Simulation summary

At the r2SCAN level, SrRh2Si2 (Fddd) shows a conventional cell volume of 767.6 Å³ and a number of atoms in the cell of 40.
According to r2SCAN, Hf2RuRh (Pmma) has a conventional cell volume of 136.1 Å³ and a number of atoms in the cell of 8.
According to r2SCAN+rVV10, Ba3Si4As6 (P2_1/m) has a conventional cell volume (Z = 2) of 678.6 Å³.
At the HSE12 level, Zr2S (P6_3/mmc) shows a conventional cell volume (6 atoms) of 120.5 Å³.
At the r2SCAN level, Fr4BiAsN4 (Fmm2) shows a conventional cell volume (Z = 4) of 1457 Å³.
At the PET-OMat-S (machine-learned potential) level, Cs3RbAu7Sn2 (R3m) shows a conventional cell volume (hexagonal axes) of 1277 Å³ and a number of formula units Z of 3.
At the r2SCAN level, NiIrO4 (P2/c) shows a conventional cell volume of 119.4 Å³ and a number of atoms in the cell of 12.
According to r2SCAN, Ra5Ba3Te8I8 (Cm) has a conventional cell volume (48 atoms) of 2032 Å³.
At the r2SCAN level, Li3Y4Mg29 (P3m1) shows a conventional cell volume (Z = 1) of 865.8 Å³.
At the MACE-MPA-0+D3(BJ) (machine-learned potential) level, In5As3Sb2 (R3m) shows a conventional cell volume (hexagonal axes) of 933.9 Å³ and a number of formula units Z of 3.
At the r2SCAN level, La5Ga2P (Pnma) shows a conventional cell volume (32 atoms) of 956.5 Å³.
At the r2SCAN level, Rb2Cu6SnGe (R3m) shows a conventional cell volume (hexagonal axes) of 653.3 Å³, a number of atoms in the cell of 30 and a volume per atom of 21.78 Å³.
According to LDA, Ta3Nb2 (R-3m) has a conventional cell volume (hexagonal axes, 15 atoms) of 258.4 Å³.
At the PET-OMat-S (machine-learned potential) level, CaPtP6 (C2/m) shows a conventional cell volume (16 atoms) of 342.1 Å³ and a volume per atom of 21.38 Å³.
At the r2SCAN level, AgTl5 (I4/mcm) shows a conventional cell volume (24 atoms) of 690.9 Å³.
At the PBEsol level, WMoO6 (I4/mmm) shows a conventional cell volume of 438.7 Å³ and a number of atoms in the cell of 32.